Calculated properties

Calculations on TiSnNbO6 (space group P-31c, No. 163) (at 300 K) with r²SCAN+U (remark: metallic, and in good metals electrons carry most of the heat; the lattice part leaves out scattering by electrons, so may be too high) yield a lattice contribution to the thermal conductivity parallel to a of 5.8 W m⁻¹ K⁻¹, a κ_L along b of 5.8 W m⁻¹ K⁻¹ and a c-axis phonon thermal conductivity k_ph of 4.0 W m⁻¹ K⁻¹.
Calculations on GaSn9 (space group I-4, No. 82) with r²SCAN yield a formation energy per atom of 0.0 eV atom⁻¹.
With r²SCAN, we obtain for Ba2CaAmO6 (space group P21/c, No. 14) an average QTAIM atomic volume of Ba of 23.8 Å3, an average QTAIM atomic volume of Ca of 11.2 Å3, an average QTAIM atomic volume of Am of 13.3 Å3 and an average QTAIM atomic volume of O of 14.7 Å3.
With HSE06, we obtain for B substituting for C in Sr2IrAuC (space group P4/mmm) (1 in 6) a substitution energy E_sub of 0.7 eV.
Calculations on the Ta4NiP (100) surface (space group P4/mcc, No. 124) (top layer half a layer of P, then Ta) with r²SCAN yield a P surface-atom displacement along the outward normal, referenced to the slab center of -0.11 angstrom.
Calculations on Cm2MoN4 (space group Fddd, No. 70) with r²SCAN yield an electron mass parallel to the a-axis of 0.28 m_e, an effective mass of electrons along the crystallographic b axis of 0.50 m_e and an electron m* (∥ c) of 0.61 m_e.
With r²SCAN, we obtain for Ca2MnPt3Ga4 (space group P-4m2, No. 115) a D(E_F) with spin-orbit interaction of 0.47 per eV per atom.
Calculations on ZrIr2Zn (space group P4/mmm, No. 123) with r²SCAN yield an ε_2 at 0.5 eV excluding the intraband (Drude) term of 41, an ε_2 at 0.75 eV excluding the intraband (Drude) term of 28, an ε_2 at 1 eV excluding the intraband (Drude) term of 20, an ε_2 at 1.25 eV excluding the intraband (Drude) term of 21, an ε_2 at 1.5 eV excluding the intraband (Drude) term of 20 and an ε_2 at 2 eV excluding the intraband (Drude) term of 28.
Calculations on Heusler MnCo2Si (space group Fm-3m, No. 225) with r²SCAN yield a calculated VBM–CBM gap of 0.0 eV. Experiment gives it a band gap of 0 eV (full-Heusler, metallic, no gap).
Calculations on AuInO2 (space group R-3m, No. 166) with r²SCAN + SOC (remark: The undoped crystal's own electrons and holes change the coefficient by 10 μV/K or more up to 10¹⁸ per cm³ at 300 K, up to 10²⁰ at 600 K and up to 10²⁰ at 900 K, and the second set's often at heavier doping and lower temperature too. Those values hang on the gap, and on giving electrons and holes the same relaxation time. r2SCAN usually makes a gap too narrow. HSE06 gives these bands a gap of 0.95 eV) yield a S_undoped(300 K) with DOS scattering of -338 μV K⁻¹, a S_undoped(600 K) with DOS scattering of -195 μV K⁻¹ and a S_undoped(900 K) with DOS scattering of -150 μV K⁻¹.
Calculations on P-4m2 InGaP2(100) [zincblende (110)] on F-43m GaP(110) with HSE06 (remark: not checked against measurements) yield a valence band offset E_v(InGaP2) − E_v(GaP) of 0.23 eV and a conduction band offset E_c(InGaP2) − E_c(GaP) of -0.20 eV.
With r²SCAN, we obtain for Y3Ir2PdIn3 (space group P-62m, No. 189) a reflectance dip wavelength of 640 nm and a reflectivity at the dip of 46 %.